With r2SCAN meta-GGA, we obtain for LiCaMgSiN$_3$ [C2/m] a unit-cell volume of 323.7 Å³ and a number of atoms in the cell of 28.

Calculations on ZrGeTe$_4$ [Cmc2$_1$] with revPBE (remark: it relaxed far from the starting structure) yield a volume of the conventional unit cell (Z = 4) of 1074 Å³.

Calculations on Ti$_4$Co$_2$LiIn$_4$ [P2/m] with r2SCAN meta-GGA yield a cell volume of 193.2 Å³, a number of formula units Z of 1 and a volume per atom of 17.56 Å³.

Calculations on α-Pb$_3$SO$_6$ with DFT-LDA yield a unit cell volume (20 atoms) of 306.6 Å³ and a volume per atom of 15.33 Å³.

With r2SCAN meta-GGA, we obtain for Y$_6$Cu$_2$In [Immm] a unit-cell volume of 961.9 Å³ and a number of atoms in the cell of 36.

Calculations on WGe2 [P6222] with HSE06 hybrid DFT yield a unit cell volume of 134.4 Å³ and a number of formula units Z of 3.

With r2SCAN meta-GGA, we obtain for AgMn(SeO4)2 [P-1] a cell volume of 153.7 Å³ and a number of formula units Z of 1.

Calculations on Mg$_5$InGa [P4/mmm] with r2SCAN meta-GGA yield a unit cell volume (7 atoms) of 157.0 Å³ and a volume per atom of 22.43 Å³.

With SCAN+rVV10, we obtain for ScPtNiZn [I$\bar{4}$m2] a cell volume of 114.0 Å³ and a number of atoms in the cell of 8.

With GFN1-xTB (tight binding), we obtain for AlB$_7$N$_4$P$_4$ [Pmm2] a volume of the conventional unit cell (Z = 1) of 203.0 Å³.

Calculations on H$_4$SnNCl$_3$ [R3] with PBEsol+D3(BJ) (remark: doubtful: it relaxed to a cell whose proportions differ from the given one's by over 8%) yield a conventional cell volume (hexagonal axes) of 471.5 Å³, a number of formula units Z of 3 and a volume per atom of 17.46 Å³.

Calculations on KScHg$_2$F$_8$ [Cm] with PET-MAD-S 1.6 (machine-learned potential) yield a unit cell volume of 492.9 Å³, a number of formula units Z of 2 and a volume per atom of 20.54 Å³.

With r²SCAN+SOC, we obtain for HfPtGa [P6$_3$/mmc] a volume of the conventional unit cell of 100.8 Å³ and a number of atoms in the cell of 6.

With PET-OMat-S (machine-learned potential), we obtain for ordered Sn$_{0.25}$Si$_{0.75}$C [P3m1] a unit cell volume (8 atoms) of 95.20 Å³.

Calculations on CsGeI2Br [P4/mmm] with MACE-MPA-0 (machine-learned potential) yield a volume of the conventional unit cell of 206.1 Å³ and a number of atoms in the cell of 5.

Calculations on Be$_2$B$_2$O$_5$ [C2/c] with r2SCAN meta-GGA yield a cell volume V (36 atoms) of 339.8 Å³.